First-principles data

Calculations on Li2Zr2NbN4 (R-3m) with DFT-r2SCAN yield a theoretical density of 5.99 g/cm3, a crystal binding energy relative to isolated atoms of 5.87 eV/atom and a DOS at the Fermi level of 0.222 per eV per atom.

Calculations on PtBa2Rb (P3m1) with r2SCAN+rVV10 yield a theoretical density of 4.22 g/cm3, a crystal binding energy relative to isolated atoms of 3.32 eV/atom and a DOS at the Fermi level of 0.59 per eV per atom.

Calculations on CaNbO4H (Pca2_1) with DFT-r2SCAN yield a theoretical density of 4.14 g/cm3, a formation energy with respect to competing phases of -2 meV/atom and a crystal binding energy relative to isolated atoms of 5.91 eV/atom.

With r2SCAN+rVV10, we obtain for Sc2NbAlC (P4/mmm) a theoretical density of 4.33 g/cm3, a formation energy with respect to competing phases of 107 meV/atom, a crystal binding energy relative to isolated atoms of 5.87 eV/atom and a DOS at the Fermi level of 0.50 per eV per atom.

Calculations on Sn2Ni2La (P2_1/m) with DFT-r2SCAN yield a theoretical density of 8.08 g/cm3, a formation energy with respect to competing phases of -17 meV/atom, a crystal binding energy relative to isolated atoms of 4.53 eV/atom and a DOS at the Fermi level of 0.61 per eV per atom.

With r2SCAN+U, we obtain for CrLiRb2F6 (Fm-3m) a theoretical density of 4.20 g/cm3.

Calculations on Rb3NbO6 (P1) with DFT-r2SCAN yield a theoretical density of 3.81 g/cm3 and a crystal binding energy relative to isolated atoms of 4.42 eV/atom.

With DFT-r2SCAN, we obtain for Co2ReWB2 (Pmn2_1) a theoretical density of 14.21 g/cm3, a formation energy with respect to competing phases of 0 meV/atom, a crystal binding energy relative to isolated atoms of 6.53 eV/atom and a DOS at the Fermi level of 0.46 per eV per atom.

Calculations on Sc2IrCu (Fm-3m) with DFT-PBE yield a theoretical density of 8.43 g/cm3, a formation energy with respect to competing phases of -44 meV/atom, a crystal binding energy relative to isolated atoms of 5.47 eV/atom and a DOS at the Fermi level of 0.59 per eV per atom.

Calculations on Rh6CaP4 (P-6m2) with DFT-PBE yield a theoretical density of 8.23 g/cm3, a formation energy with respect to competing phases of 25 meV/atom, a crystal binding energy relative to isolated atoms of 5.42 eV/atom and a DOS at the Fermi level of 0.51 per eV per atom.

Calculations on AlLaCaO4 (I4mm) with DFT-r2SCAN yield a theoretical density of 5.30 g/cm3, a formation energy with respect to competing phases of 29 meV/atom and a crystal binding energy relative to isolated atoms of 6.47 eV/atom.

With r2SCAN+rVV10, we obtain for NaLiTe (P63mc) a theoretical density of 3.68 g/cm3, a formation energy with respect to competing phases of 36 meV/atom and a crystal binding energy relative to isolated atoms of 2.88 eV/atom.

Calculations on C40 chromium disilicide with DFT-PBE yield a theoretical density of 5.04 g/cm3, a formation energy with respect to competing phases of 13 meV/atom and a crystal binding energy relative to isolated atoms of 4.77 eV/atom. When CrSi2 (P6222) is measured, the density is 5 g/cm³ (300 K).

With DFT-r2SCAN, we obtain for InBi2O4I (P4/mmm) a theoretical density of 8.36 g/cm3, a formation energy with respect to competing phases of 39 meV/atom and a crystal binding energy relative to isolated atoms of 3.81 eV/atom.

With DFT-r2SCAN, we obtain for AlMnMgH6 (F-43m) a theoretical density of 3.12 g/cm3, a formation energy with respect to competing phases of 15 meV/atom and a crystal binding energy relative to isolated atoms of 2.66 eV/atom.

Calculations on PuB (plutonium monoboride) (I4/mmm) with DFT-PBE yield a theoretical density of 12.39 g/cm3, a formation energy with respect to competing phases of 784 meV/atom, a crystal binding energy relative to isolated atoms of 4.34 eV/atom and a DOS at the Fermi level of 2.62 per eV per atom. In the lab, PuB (Fm-3m) shows a density of 13.935 g/cm³ (X-ray density).

With r2SCAN+U, we obtain for FeLu2Li2O5 (Cm) a theoretical density of 7.42 g/cm3 and a formation energy with respect to competing phases of 52 meV/atom.

Calculations on TiRuP (P-62m) with DFT-r2SCAN yield a theoretical density of 7.30 g/cm3, a formation energy with respect to competing phases of 12 meV/atom, a crystal binding energy relative to isolated atoms of 5.88 eV/atom and a DOS at the Fermi level of 0.90 per eV per atom.

Calculations on tetragonal lithium manganese(III) oxide with DFT-r2SCAN yield a theoretical density of 4.25 g/cm3 and a crystal binding energy relative to isolated atoms of 4.81 eV/atom. When LiMnO2 (orthorhombic, Pmmn) is measured, the density is 4.2 g/cm³.

Calculations on AlBe4S5 (I-4) with DFT-r2SCAN yield a theoretical density of 2.44 g/cm3, a formation energy with respect to competing phases of 185 meV/atom, a crystal binding energy relative to isolated atoms of 4.36 eV/atom and a DOS at the Fermi level of 0.17 per eV per atom.

With DFT-r2SCAN, we obtain for Ag2Tl2SiSe4 (Ibam) a theoretical density of 6.73 g/cm3, a formation energy with respect to competing phases of -4 meV/atom and a crystal binding energy relative to isolated atoms of 3.18 eV/atom.

With DFT-PBE, we obtain for Fe2LuSi2 (I4/mmm) a theoretical density of 7.86 g/cm3, a formation energy with respect to competing phases of -55 meV/atom, a crystal binding energy relative to isolated atoms of 5.28 eV/atom and a DOS at the Fermi level of 0.89 per eV per atom.

Calculations on CrTaSi (Pnma) (no spin) with DFT-r2SCAN yield a theoretical density of 10.47 g/cm3, a crystal binding energy relative to isolated atoms of 5.76 eV/atom and a DOS at the Fermi level of 0.871 per eV per atom.

Calculations on NiCs4O2Br3 (P-1) with r2SCAN+U yield a theoretical density of 3.84 g/cm3.

Calculations on LuRe2 (P63/mmc) with DFT-r2SCAN yield a theoretical density of 16.92 g/cm3, a formation energy with respect to competing phases of -201 meV/atom, a crystal binding energy relative to isolated atoms of 6.82 eV/atom and a DOS at the Fermi level of 0.68 per eV per atom.

Calculations on RbC6F (P3m1) with r2SCAN+rVV10 yield a theoretical density of 2.84 g/cm3, a formation energy with respect to competing phases of 78 meV/atom and a crystal binding energy relative to isolated atoms of 6.65 eV/atom.

Calculations on NiLi2Si (F-43m) with DFT-PBE yield a theoretical density of 3.60 g/cm3, a formation energy with respect to competing phases of 14 meV/atom, a crystal binding energy relative to isolated atoms of 3.50 eV/atom and a DOS at the Fermi level of 0.42 per eV per atom.

Calculations on Ta3C2 (P6_3/mmc) with DFT-r2SCAN yield a theoretical density of 14.80 g/cm3, a formation energy with respect to competing phases of 26 meV/atom, a crystal binding energy relative to isolated atoms of 8.50 eV/atom and a DOS at the Fermi level of 0.23 per eV per atom.

With DFT-r2SCAN, we obtain for Pd2Mg2Sr (P4/nmm) a theoretical density of 5.21 g/cm3, a formation energy with respect to competing phases of 65 meV/atom, a crystal binding energy relative to isolated atoms of 3.23 eV/atom and a DOS at the Fermi level of 0.44 per eV per atom.

Calculations on Si5As3H (P2_1/m) with r2SCAN+rVV10 yield a theoretical density of 3.19 g/cm3 and a crystal binding energy relative to isolated atoms of 3.98 eV/atom.

Calculations on Sc2Ni3GeSi4 (Ibam) with DFT-r2SCAN yield a theoretical density of 5.29 g/cm3, a crystal binding energy relative to isolated atoms of 5.13 eV/atom and a DOS at the Fermi level of 0.251 per eV per atom.

Calculations on AlPd3Tm3Ge2 (P-62m) with DFT-PBE yield a theoretical density of 9.71 g/cm3, a formation energy with respect to competing phases of -14 meV/atom and a DOS at the Fermi level of 0.49 per eV per atom.